Compound, Symmetry, System, Functional, Remark, Result
Hf4AuC2S, "P-6m2, hexagonal", -, r²SCAN, -, nearest neighbours (Hf–C) 2.28 Å; nearest neighbours (Hf–S) 2.64 Å; nearest neighbours (Hf–Au) 2.94 Å
Zr5CrN6, C2/m, -, HSE, not the ground state, density of states within about 0.4 eV of the Fermi level 0.219 states/eV per atom; spin polarisation near the Fermi level -6.40 %; largest spin moment on one atom 2.574 μB
GaZn2Ge, "R3m, rhombohedral", -, r²SCAN, doubtful, mean distance to the nearest neighbour 2.619 Å
CaZrV2O8, I-4m2, at 600 K, r²SCAN, -, lattice thermal conductivity within one 100 nm grain (a) 2.5 W/(m K); lattice thermal conductivity within one 100 nm grain (b) 2.5 W/(m K); lattice thermal conductivity within one 100 nm grain (c) 3.6 W/(m K)
Fe5Pd, "Cmmm, orthorhombic", -, r²SCAN, -, reflectance (450 nm) 51 %; reflectance (550 nm) 54 %; reflectance (633 nm) 57 %; reflectance (650 nm) 59 %
La2FeCuGe2, "P-6m2, hexagonal", -, PET-OMat-S (machine-learned potential), -, shear modulus (Hill average) 34.21 GPa; Young's modulus (Hill average) 87.96 GPa; elastic constant C11 123.7 GPa; elastic constant C12 51.55 GPa; elastic constant C13 46.17 GPa; elastic constant C33 89.37 GPa
low-temperature Co3Sn2, -, -, r2SCAN + SOC, -, spin magnetisation 0.64 T
Zr2CoS4, Cm, "P substituting for S (site 4 of 4), 25% P", PBEsol+DMFT, -, largest lasting moment of a d shell in the paramagnet 1.755 μB; largest instantaneous moment of a d shell 1.931 μB